Q: What does r²SCAN give for CoTaAs [Pnma]?
A: The Ta 5d partial density of states at the Fermi level per eV per Ta atom is 0.54, the Co 3d partial density of states at the Fermi level per eV per Co atom is 0.53, the As 4s partial density of states at the Fermi level per eV per As atom is 0.009 and the As 4p partial density of states at the Fermi level per eV per As atom is 0.068.

Q: What does r²SCAN give for La5Au2Sb [I4/mcm]?
A: The La 5d partial density of states at the Fermi level per eV per La atom is 1.09, the La 4f partial density of states at the Fermi level per eV per La atom is 0.12, the Au 5d partial density of states at the Fermi level per eV per Au atom is 0.089, the Sb 5s partial density of states at the Fermi level per eV per Sb atom is 0.028 and the Sb 5p partial density of states at the Fermi level per eV per Sb atom is 0.16.

Q: What does r²SCAN give for Sr2IrPd3As4 [P-4m2]?
A: The Sr 4d partial density of states at the Fermi level per eV per Sr atom is 0.38, the Ir 5d partial density of states at the Fermi level per eV per Ir atom is 1.30, the Pd 4d partial density of states at the Fermi level per eV per Pd atom is 0.38, the As 4s partial density of states at the Fermi level per eV per As atom is 0.054 and the As 4p partial density of states at the Fermi level per eV per As atom is 0.53.

Q: What does r²SCAN give for ZrCoSn [Pnma]?
A: The Zr 4d partial density of states at the Fermi level per eV per Zr atom is 0.56, the Co 3d partial density of states at the Fermi level per eV per Co atom is 0.70, the Sn 5s partial density of states at the Fermi level per eV per Sn atom is 0.021 and the Sn 5p partial density of states at the Fermi level per eV per Sn atom is 0.19.

Q: What does r²SCAN give for AlPdIrMg [F-43m]?
A: The Ir 5d partial density of states at the Fermi level per eV per Ir atom is 0.43, the Pd 4d partial density of states at the Fermi level per eV per Pd atom is 0.29 and the Al 3p partial density of states at the Fermi level per eV per Al atom is 0.28.

Task: estimate the r²SCAN result for Ga5La4Ca [P4/mmm].
Answer: Ca 3d partial density of states at the Fermi level per eV per Ca atom 0.35, La 5d partial density of states at the Fermi level per eV per La atom 0.58, La 4f partial density of states at the Fermi level per eV per La atom 0.076, Ga 4s partial density of states at the Fermi level per eV per Ga atom 0.036 and Ga 4p partial density of states at the Fermi level per eV per Ga atom 0.34

Q: What does r²SCAN give for SnGa2Ti3 [Cmmm]?
A: The Ti 3d partial density of states at the Fermi level per eV per Ti atom is 0.81, the Ga 4s partial density of states at the Fermi level per eV per Ga atom is 0.030, the Ga 4p partial density of states at the Fermi level per eV per Ga atom is 0.11, the Sn 5s partial density of states at the Fermi level per eV per Sn atom is 0.023 and the Sn 5p partial density of states at the Fermi level per eV per Sn atom is 0.096.

Q: What does r²SCAN+rVV10 give for La6SbAs3Se2 [C2/m]?
A: The Se 4p partial density of states at the Fermi level per eV per Se atom is 0.045.

Task: estimate the r²SCAN result for Cu3Mg9Sr [C2/m].
Answer: Sr 4d partial density of states at the Fermi level per eV per Sr atom 1.36 and Cu 3d partial density of states at the Fermi level per eV per Cu atom 0.075

Q: What does r²SCAN give for Al8Rh2Mn [Immm]?
A: The Mn 3d partial density of states at the Fermi level per eV per Mn atom is 0.32, the Rh 4d partial density of states at the Fermi level per eV per Rh atom is 0.22 and the Al 3p partial density of states at the Fermi level per eV per Al atom is 0.15.

Task: estimate the r²SCAN result for AgMg4Sr5 [P4/mmm].
Answer: Sr 4d partial density of states at the Fermi level per eV per Sr atom 1.05 and Ag 4d partial density of states at the Fermi level per eV per Ag atom 0.026

Task: estimate the r²SCAN result for AlWTi3 [C2/m].
Answer: Ti 3d partial density of states at the Fermi level per eV per Ti atom 0.99, W 5d partial density of states at the Fermi level per eV per W atom 0.51 and Al 3p partial density of states at the Fermi level per eV per Al atom 0.28

Task: estimate the r²SCAN result for TaNbRu [P3m1].
Answer: Ta 5d partial density of states at the Fermi level per eV per Ta atom 0.25, Nb 4d partial density of states at the Fermi level per eV per Nb atom 0.40 and Ru 4d partial density of states at the Fermi level per eV per Ru atom 0.24

Task: estimate the r²SCAN result for IrRhCo6 [P-6m2].
Answer: Co 3d partial density of states at the Fermi level per eV per Co atom 0.71, Rh 4d partial density of states at the Fermi level per eV per Rh atom 0.37 and Ir 5d partial density of states at the Fermi level per eV per Ir atom 0.41

Task: estimate the r²SCAN result for RuFeV2Sb2 [Pm].
Answer: V 3d partial density of states at the Fermi level per eV per V atom 0.12, Fe 3d partial density of states at the Fermi level per eV per Fe atom 0.12, Ru 4d partial density of states at the Fermi level per eV per Ru atom 0.019, Sb 5s partial density of states at the Fermi level per eV per Sb atom 0.001 and Sb 5p partial density of states at the Fermi level per eV per Sb atom 0.012

Q: What does r²SCAN give for SrAu6Al [R-3m]?
A: The Sr 4d partial density of states at the Fermi level per eV per Sr atom is 0.16, the Au 5d partial density of states at the Fermi level per eV per Au atom is 0.043 and the Al 3p partial density of states at the Fermi level per eV per Al atom is 0.26.

Q: What does r²SCAN give for Ti2Ni2Pd [P4/mbm]?
A: The Ti 3d partial density of states at the Fermi level per eV per Ti atom is 0.67, the Ni 3d partial density of states at the Fermi level per eV per Ni atom is 0.29 and the Pd 4d partial density of states at the Fermi level per eV per Pd atom is 0.24.

Q: What does r²SCAN give for AgRhZr4 [P4/mmm]?
A: The Zr 4d partial density of states at the Fermi level per eV per Zr atom is 0.54, the Rh 4d partial density of states at the Fermi level per eV per Rh atom is 0.65 and the Ag 4d partial density of states at the Fermi level per eV per Ag atom is 0.049.

Q: What does r²SCAN give for Na3B20 [Cmmm]?
A: The B 2p partial density of states at the Fermi level per eV per B atom is 0.093.

Task: estimate the r²SCAN result for Sn3Zr5Te [P6_3/mcm].
Answer: Zr 4d partial density of states at the Fermi level per eV per Zr atom 0.49, Sn 5s partial density of states at the Fermi level per eV per Sn atom 0.003, Sn 5p partial density of states at the Fermi level per eV per Sn atom 0.048, Te 5s partial density of states at the Fermi level per eV per Te atom 0.003 and Te 5p partial density of states at the Fermi level per eV per Te atom 0.088

Task: estimate the r²SCAN result for Ir2RhCr3 [Imma].
Answer: Cr 3d partial density of states at the Fermi level per eV per Cr atom 1.07, Rh 4d partial density of states at the Fermi level per eV per Rh atom 0.69 and Ir 5d partial density of states at the Fermi level per eV per Ir atom 0.78

Q: What does r²SCAN+U+rVV10 give for V2KBr6 [C2/m]?
A: The V 3d partial density of states at the Fermi level per eV per V atom is 1.50 and the Br 4p partial density of states at the Fermi level per eV per Br atom is 0.11.

Q: What does r²SCAN give for Au4Pd3Ni [I4/mmm]?
A: The Ni 3d partial density of states at the Fermi level per eV per Ni atom is 1.56, the Pd 4d partial density of states at the Fermi level per eV per Pd atom is 0.50 and the Au 5d partial density of states at the Fermi level per eV per Au atom is 0.14.

Q: What does r²SCAN give for InAu4Y [Cmmm]?
A: The Y 4d partial density of states at the Fermi level per eV per Y atom is 0.64, the Au 5d partial density of states at the Fermi level per eV per Au atom is 0.053, the In 5s partial density of states at the Fermi level per eV per In atom is 0.087 and the In 5p partial density of states at the Fermi level per eV per In atom is 0.35.

Q: What does r²SCAN give for SnAuTi2 [I4/mmm]?
A: The Ti 3d partial density of states at the Fermi level per eV per Ti atom is 0.38, the Au 5d partial density of states at the Fermi level per eV per Au atom is 0.051, the Sn 5s partial density of states at the Fermi level per eV per Sn atom is 0.002 and the Sn 5p partial density of states at the Fermi level per eV per Sn atom is 0.081.

Task: estimate the r²SCAN+rVV10 result for Ca3BiP [P2/m].
Answer: Ca 3d partial density of states at the Fermi level per eV per Ca atom 0.010, Bi 6s partial density of states at the Fermi level per eV per Bi atom 0.001, Bi 6p partial density of states at the Fermi level per eV per Bi atom 0.018 and P 3p partial density of states at the Fermi level per eV per P atom 0.006

Task: estimate the r²SCAN result for Pd6La2As3 [P-62m].
Answer: La 5d partial density of states at the Fermi level per eV per La atom 0.34, La 4f partial density of states at the Fermi level per eV per La atom 0.050, Pd 4d partial density of states at the Fermi level per eV per Pd atom 0.23, As 4s partial density of states at the Fermi level per eV per As atom 0.025 and As 4p partial density of states at the Fermi level per eV per As atom 0.31

Q: What does r²SCAN give for MoCa3N3 [Cmcm]?
A: The Ca 3d partial density of states at the Fermi level per eV per Ca atom is 0.028, the Mo 4d partial density of states at the Fermi level per eV per Mo atom is 0.15 and the N 2p partial density of states at the Fermi level per eV per N atom is 0.025.

Task: estimate the r²SCAN result for AlRhNiY2 [Imm2].
Answer: Y 4d partial density of states at the Fermi level per eV per Y atom 0.75, Ni 3d partial density of states at the Fermi level per eV per Ni atom 0.52, Rh 4d partial density of states at the Fermi level per eV per Rh atom 0.48 and Al 3p partial density of states at the Fermi level per eV per Al atom 0.85

Q: What does r²SCAN give for IrNi2Cr [Pmm2]?
A: The Cr 3d partial density of states at the Fermi level per eV per Cr atom is 0.68, the Ni 3d partial density of states at the Fermi level per eV per Ni atom is 1.00 and the Ir 5d partial density of states at the Fermi level per eV per Ir atom is 0.66.

Q: What does r²SCAN give for ScFeCoB2 [I-4m2]?
A: The Sc 3d partial density of states at the Fermi level per eV per Sc atom is 0.41, the Fe 3d partial density of states at the Fermi level per eV per Fe atom is 0.43, the Co 3d partial density of states at the Fermi level per eV per Co atom is 0.56 and the B 2p partial density of states at the Fermi level per eV per B atom is 0.19.

Task: estimate the r²SCAN result for Co2TiGa [P4/mmm].
Answer: Co 3d partial density of states at the Fermi level per eV per Co atom 0.20, Ti 3d partial density of states at the Fermi level per eV per Ti atom 0.38, Ga 4s partial density of states at the Fermi level per eV per Ga atom 0.025 and Ga 4p partial density of states at the Fermi level per eV per Ga atom 0.11